compound & method & remark & κ_AF(300 K) [W/m-K] & coefficient of thermal diffusivity at 300 K [mm²/s] \\
\hline
glassy (HfO2)0.453(Sc2O3)0.164(ZrO2)0.289(Al2O3)0.094 & r2SCAN+rVV10 & a learned potential made the glass; this method failed its lab check; its conductivities tend to be low & 0.966 & 0.377 \\
glassy (In2O3)0.456(HfO2)0.4(Al2O3)0.144 & r2SCAN+rVV10 & a learned potential made the glass; this method failed its lab check; its conductivities tend to be low & 0.755 & 0.309 \\
amorphous Si74N26 at 2.586 g/cm³ & r2SCAN+rVV10 & a learned potential made the glass; this method failed its lab check; its conductivities tend to be low & 0.828 & 0.448 \\
glassy Al19Nb15O66 & r2SCAN+rVV10 & a learned potential made the glass; this method failed its lab check; its conductivities tend to be low & 0.980 & 0.423 \\
glassy (Ta2O5)0.59(Al2O3)0.41 & r2SCAN+rVV10 & a learned potential made the glass; this method failed its lab check; its conductivities tend to be low & 0.722 & 0.322 \\
glassy (SiO2)0.621(Al2O3)0.221(P2O5)0.159 & r2SCAN+rVV10 & a learned potential made the glass; this method failed its lab check; its conductivities tend to be low & 0.886 & 0.490 \\
amorphous In76Zn24 oxide & r2SCAN+rVV10 & a learned potential made the glass; this method failed its lab check; its conductivities tend to be low & 0.800 & 0.316 \\
amorphous Ta52Ga26Ti22 oxide & r2SCAN+rVV10 & a learned potential made the glass; this method failed its lab check; its conductivities tend to be low & 0.754 & 0.323 \\